Computed values

ZnPt2 in Pnma, orthorhombic; DFT-r2SCAN; bulk modulus K 218 GPa
AlNaSe2 in I4/mcm, tetragonal; DFT-r2SCAN; bulk modulus K 32 GPa
YAu2Al3 in C2/m; DFT-r2SCAN; bulk modulus K 112 GPa
SnAgLa3Se7 in P63, hexagonal; r²SCAN+rVV10; bulk modulus K 56 GPa
GaCo4Se8 in F-43m, cubic; DFT-r2SCAN; bulk modulus K 71 GPa
In4Sr2Ba3 in P-3m1, trigonal; DFT-r2SCAN; bulk modulus K 21 GPa
Rh24Co23MoAs24 in Pm, monoclinic; DFT-r2SCAN; bulk modulus K 195 GPa
SrMnSeO6 in P312; r²SCAN+U; bulk modulus K 118 GPa
Au5Mn in Amm2, orthorhombic; PET-OMat-S (machine-learned potential) (remark: not the ground state); bulk modulus K 122 GPa
RuCo3V2 in Cmmm, orthorhombic; DFT-r2SCAN; bulk modulus K 209 GPa
In2SSe2 in Imm2, orthorhombic; DFT-PBEsol; bulk modulus K 24 GPa
Ag2La2O2SeS in P4mm, tetragonal; DFT-r2SCAN; bulk modulus K 77 GPa
NaSb in P21/c; r²SCAN+rVV10; bulk modulus K 24 GPa
AlAu3Ba4 in Pmm2, orthorhombic; DFT-r2SCAN; bulk modulus K 28 GPa
V2GdK2RbO8 in P-3m1, trigonal; DFT-r2SCAN; bulk modulus K 49 GPa
CuTiP2 in P4/nmm, tetragonal; DFT-r2SCAN; bulk modulus K 138 GPa